First-principles data

Within r2SCAN, Y12Co6Sb (Im-3) is found to have a unit-cell volume (Z = 2) of 920.7 Å³ and a volume per atom of 24.23 Å³.
BiLiF4 (No. 141) was studied in HSE06, where its unit cell volume equals 322.4 Å³, its number of formula units Z equals 4 and its volume per atom equals 13.43 Å³.
Within r²SCAN+rVV10, AsSb3Se3Te3 (Pm) is found to have a unit-cell volume (10 atoms) of 293.6 Å³.
Within r2SCAN, Pd2LaGe3 (No. 191) is found to have a volume of the conventional unit cell of 113.8 Å³ and a number of atoms in the cell of 6.
CaO (calcium oxide) was studied in PET-OMAD-S (machine-learned potential), where its volume of the conventional unit cell (8 atoms) equals 108.3 Å³ and its volume per atom equals 13.53 Å³.
AlCa3NSb2 (No. 71) was studied in PBEsol, where its volume of the unit cell (Z = 2) equals 314.3 Å³.
Within r2SCAN, CsI (Fm-3m) is found to have a unit cell volume (Z = 4) of 473.6 Å³.
K16Na16HfO3(TeO3)15 (P3) was studied in r2SCAN, where its cell volume V (96 atoms) equals 1693 Å³.
Within PBEsol, Bi2PbZn (No. 123) is found to have a unit cell volume (Z = 1) of 106.8 Å³.
Within PET-OMat-S (machine-learned potential), Pt6Cu5Sb (Immm) is found to have a volume of the conventional unit cell of 348.0 Å³, a number of atoms in the cell of 24 and a volume per atom of 14.50 Å³.
Within AFQMC, CsCl-type potassium hydride is found to have a unit cell volume (2 atoms) of 37.41 Å³.
Ag2PtPd5 (No. 10) was studied in HSE06, where its conventional cell volume (8 atoms) equals 123.9 Å³.
Cd2Zn6S5Te3 (P3m1) was studied in r2SCAN, where its unit cell volume equals 388.1 Å³, its number of formula units Z equals 1 and its volume per atom equals 24.25 Å³.
CaLaNi2O5 (P4/mmm) was studied in PBE+U, where its conventional cell volume equals 115.6 Å³ and its number of atoms in the cell equals 9.
Within r²SCAN+D4, CdLiNaO2 (No. 156) is found to have a unit cell volume (Z = 1) of 61.17 Å³.
ordered Zr0.5Hf0.5Se2 (No. 115) was studied in revPBE, where its volume of the conventional unit cell (6 atoms) equals 147.3 Å³ and its volume per atom equals 24.54 Å³.